At the r²SCAN+U+rVV10 level, CuRbO2 (Cmcm) shows a cell volume (Z = 4) of 302.2 Å³.

According to GGA-PBE, C15 Cr2Nb has a cell volume of 335.5 Å³ and a number of formula units Z of 8.

According to LDA, D022 Al3V has a cell volume (Z = 2) of 112.1 Å³.

According to r²SCAN+rVV10, Mg7Br12 (R-3) has a cell volume (hexagonal axes) of 1495 Å³, a number of atoms in the cell of 57 and a volume per atom of 26.22 Å³.

At the r²SCAN level, Cu5Ni (C2/m) shows a cell volume of 135.2 Å³ and a number of atoms in the cell of 12.

At the LDA level, PdPtGeSi (Pmn2_1) shows a cell volume of 121.6 Å³ and a number of atoms in the cell of 8.

At the revTPSS level, AlNiY (P-62m) shows a cell volume of 159.8 Å³ and a number of formula units Z of 3.

According to r²SCAN, Ni9In2Sn (P4/mmm) has a cell volume of 151.4 Å³ and a number of formula units Z of 1.

According to HSE06+D3(BJ), Al2S2Se (C2/m) has a cell volume of 400.5 Å³ and a number of formula units Z of 4.

At the r²SCAN+rVV10 level, BiAuK2 (P-3m1) shows a cell volume (4 atoms) of 156.6 Å³.

According to r²SCAN, TlSc3O6 (Ia-3) has a cell volume of 1014 Å³ and a number of formula units Z of 8.

At the r²SCAN+rVV10 level, TiRaS3 (C222_1) shows a cell volume (Z = 4) of 475.8 Å³.

According to r²SCAN, Ir3Mn (Pm-3m) has a cell volume (4 atoms) of 55.47 Å³.

At the r²SCAN level, PuTl2KF6 (C2/m) shows a cell volume of 410.4 Å³ and a number of atoms in the cell of 20.

According to r²SCAN+U, VLiO2 (Cmcm) has a cell volume of 146.7 Å³ and a number of atoms in the cell of 16.

At the rev-vdW-DF2 level, 1T-MoS2 shows a cell volume (3 atoms) of 52.87 Å³.